DFT (LDA) gives In$_3$S$_2$Se$_2$ (#12) a volume of the unit cell (14 atoms) of 319.1 Å³. DFT-r2SCAN predicts that Cu$_2$GeMgSe$_3$Te (#8) has a volume of the unit cell of 383.7 Å³ and a number of atoms in the cell of 16. DFT-r2SCAN predicts that LiPd2P (Fm-3m) has a volume of the unit cell (16 atoms) of 208.3 Å³. r²SCAN+D3(BJ) predicts that CTe$_2$ (#136) has a volume of the unit cell (Z = 2) of 218.9 Å³. r²SCAN+D3(BJ)-ATM gives B$_3$N$_2$P (#119) a volume of the unit cell (12 atoms) of 91.41 Å³ and a volume per atom of 7.617 Å³. DFT-r2SCAN predicts that SrBi2O6 (P-31m) has a volume of the unit cell of 145.0 Å³ and a number of formula units Z of 1. N12 gives Ge$_3$LaPt (#107) a volume of the unit cell of 195.4 Å³, a number of atoms in the cell of 10 and a volume per atom of 19.54 Å³. MACE-MPA-0 (machine-learned potential) gives Au$_2$CZr$_2$ (#166) a volume of the unit cell (hexagonal axes, Z = 3) of 265.6 Å³. r²SCAN+rVV10 gives Br$_6$FrRe (#15) a volume of the unit cell (Z = 4) of 1018 Å³ and a volume per atom of 31.80 Å³. r²SCAN+rVV10 gives Ba$_3$LaTe$_6$Y$_2$ (#12) a volume of the unit cell of 857.3 Å³, a number of formula units Z of 2 and a volume per atom of 35.72 Å³. DFT-r2SCAN predicts that C$_9$Ce$_8$Th (#139) has a volume of the unit cell of 637.9 Å³ and a number of atoms in the cell of 36. DFT-PBE gives ScInN2 (P-4m2) a volume of the unit cell of 61.25 Å³ and a number of formula units Z of 1. DFT-r2SCAN gives GaMn$_5$Ti$_6$ (#71) a volume of the unit cell of 349.7 Å³ and a number of formula units Z of 2. DFT-r2SCAN predicts that AlKO$_6$Si$_2$ (#5) has a volume of the unit cell (40 atoms) of 621.2 Å³ and a volume per atom of 15.53 Å³. DFT (LDA) predicts that CuIn$_3$Ni$_2$ (#164) has a volume of the unit cell of 88.98 Å³ and a number of atoms in the cell of 6. optB86b-vdW gives gamma-Ag$_2$O$_4$W (#227) a volume of the unit cell of 818.7 Å³, a number of atoms in the cell of 56 and a volume per atom of 14.62 Å³. DFT-HSE06 gives RhTa$_5$ (#65) a volume of the unit cell (Z = 2) of 205.9 Å³. DFT-PBEsol gives CsHMoN$_2$O$_9$ (#14) a volume of the unit cell of 932.0 Å³ and a number of formula units Z of 4. DFT-r2SCAN predicts that Al$_3$Co$_{14}$Pr$_2$ (#166) has a volume of the unit cell (hexagonal axes) of 771.2 Å³ and a number of atoms in the cell of 57. PET-OMAD-S (machine-learned potential) predicts that Cu$_2$Ge$_{12}$LaSr (#139) has a volume of the unit cell of 639.9 Å³, a number of formula units Z of 2 and a volume per atom of 20.00 Å³. DFT-r2SCAN gives La$_5$Sb$_3$ (#193) a volume of the unit cell (16 atoms) of 530.3 Å³. PET-OMat-S (machine-learned potential) gives VCoSi (F-43m) a volume of the unit cell of 159.3 Å³, a number of formula units Z of 4 and a volume per atom of 13.27 Å³. DFT-r2SCAN gives As$_4$CdIn$_4$O (#160) a volume of the unit cell (hexagonal axes, Z = 3) of 784.8 Å³. DFT-PBE gives Ag$_2$Ni$_3$PdSn$_2$ (#6) a volume of the unit cell (8 atoms) of 124.8 Å³. DFT-r2SCAN gives Ac$_2$CuO$_4$ (#129) a volume of the unit cell (14 atoms) of 212.8 Å³. DFT-r2SCAN gives Cd$_2$CuP$_2$Pd (#187) a volume of the unit cell of 105.7 Å³, a number of formula units Z of 1 and a volume per atom of 17.62 Å³. DFT-r2SCAN predicts that GeMg$_6$O$_8$ (#225) has a volume of the unit cell (60 atoms) of 586.6 Å³. PET-MAD-S 1.6 (machine-learned potential) predicts that Co$_3$MoRu$_3$Ti (#99) has a volume of the unit cell (Z = 1) of 101.4 Å³. DFT-PBE predicts that AlAs$_2$Sc (#141) has a volume of the unit cell (Z = 4) of 319.1 Å³. DFT-r2SCAN gives Ge$_3$KMn$_5$ (#129) a volume of the unit cell (18 atoms) of 340.0 Å³. SevenNet-0 (machine-learned potential) predicts that AuIn$_3$Pd$_2$ (#164) has a volume of the unit cell of 113.9 Å³ and a number of formula units Z of 1. DFT-PBE predicts that C$_2$Si$_5$ (#74) has a volume of the unit cell of 534.2 Å³ and a number of formula units Z of 4.